Ge$_{0.378}$Pb$_{0.622}$Se (Fm$\bar{3}$m), substitutionally disordered alloy / r²SCAN+rVV10 (remark: The cell didn't keep the structure that is given, since the atoms of one kind of site moved 0.12 Å together, so its values are those of a distorted form) / formation energy: -0.46 eV/atom
xenotime erbium phosphate, substitutional Hf impurity at the Er site / r²SCAN with HSE06 band edges / zero phonon line (hole capture at charge 0): 6.04 eV / relaxation energy (hole capture at charge 0): 0.87 eV / mean phonon energy (hole capture at charge 0): 97 meV / lower bound on the Huang Rhys factor (hole capture at charge 0): 9.0 / classical barrier to nonradiative capture (hole capture at charge 0): 7.70 eV / emission peak if radiative (hole capture at charge 0): 5.17 eV
PdF$_{5}$ (C2/c) / r²SCAN+rVV10 / nearest neighbours (Pd–F): 1.85 Å
RaCuCmO2(BO3) (P4bm) / r2SCAN / volume: 13.1 Å³/atom
K$_{5}$BrCl$_{4}$ (C2/m) / r²SCAN+rVV10 shifted to the HSE06 gap / refractive index at long wavelengths: 1.56 / electronic permittivity: 2.44 / refractive index at 589 nm: 1.58 / birefringence at long wavelengths: 0.001 / birefringence at 589 nm: 0.001 / Abbe number: 47
Bi$_{2}$GdO$_{4}$F (P4/mmm) / r2SCAN / sizes of spin moments (with spin-orbit coupling, Gd): 6.85 μB
VTi$_{3}$N$_{4}$ (Pm$\bar{3}$m), dilute Al impurity / r2SCAN (remark: it replaces V; with a chemical potential of -1.68 eV for the replaced atom) / heat of solution from its element: -1.40 eV
Cu$_{2}$V$_{3}$SbP$_{6}$O$_{24}$ (P1) / r²SCAN+U / magnetic moment: 0.11 μB/atom
cubic GaN (100) on top of ScAlN$_{2}$ (010) [wurtzite (10-10)] / r²SCAN+rVV10 / work of separation: 3.05 J/m² / shortest distance across: 1.78 Å / interface dipole: 2.01 eV
SnIn$_{2}$Cu$_{6}$Rh$_{3}$ (C2/m) / r2SCAN / formation energy: -0.18 eV/atom
NbIr (100) on top of ZnSnP$_{2}$ (110) / r²SCAN+rVV10 (remark: this method failed a lab check: work of separation) / work of separation: 3.46 J/m²
C11H16Cl3N5Pd (P-1), O on Cl's site / HSE06 / transition level above valence band (0/-1): 2.32 eV / transition level below conduction band (0/-1): 1.55 eV
Ru$_{2}$GdSiC (Cmcm) / r2SCAN / bulk modulus: 193 GPa
Au$_{2}$MnZr (P4/nmm) / r2SCAN / formation energy: -0.43 eV/atom
P4/nmm BiOCl(001) on R3m BaTiO3(11-20) / r²SCAN+rVV10 with HSE06 band edges / valence offset (film less substrate): -0.86 eV
beta-tellurium trioxide, O-site vacancy / DD-RSH-CAM / transition level above valence band (-1/-2): 3.69 eV / transition level below conduction band (-1/-2): 0.37 eV
Rb2TlAgBr6 (P21/c) / r²SCAN+rVV10 / energy above hull: 0.0 meV/atom / cohesive energy: 2.77 eV/atom / density: 4.96 g/cm³ / formation energy with spin-orbit coupling: -1.157 eV/atom
BeZnB (F-43m) / LDA / density of states within about 0.2 eV of the Fermi level: 0.271 states/eV per atom / mean Fermi velocity: 9.780 10⁵ m/s
bixbyite indium oxide (Ia$\bar{3}$), F in an interstitial position / HSE06 (remark: F_i can rearrange into a lower defect) / transition level above valence band (0/-1): 0.99 eV / transition level below conduction band (0/-1): 1.61 eV
chalcopyrite CdSiAs2 (I-42d) / AMSET without the carriers' screening of phonons (r²SCAN's bands fitted to HSE06's, with spin-orbit coupling) / mobility of holes at 600 K by AMSET: 89 cm²/(V s) / peak power factor with holes at 600 K by AMSET: 26.0 μW/(cm K²) / Seebeck coefficient with 10¹⁹ holes per cm³ at 600 K by AMSET: 324 μV/K / peak figure of merit with holes at 600 K for an assumed lattice: 0.68 / mobility of holes at 600 K by AMSET along the second-best axis: 75 cm²/(V s) / rate at which polar phonons scatter holes in the pure crystal at 600 K: 44.2 per ps
Nb7Mn6 (R-3m) / r2SCAN / magnetic moment: 0.00 μB/atom
La5NiPb3 (P63/mcm) / r2SCAN (remark: has imaginary modes) / most imaginary phonon frequency: -23 cm-1 / highest phonon frequency: 121 cm-1
Au$_{2}$PdMn (P4/mmm) / r2SCAN / reflectance (450 nm): 48 % / reflectance (550 nm): 53 % / reflectance (633 nm): 56 % / reflectance (650 nm): 56 %
SrRuO3 (Cm), (110) surface, ending in Sr over O and 2 O, from the bulk band edges / HSE06 / surface ionization energy: 4.81 eV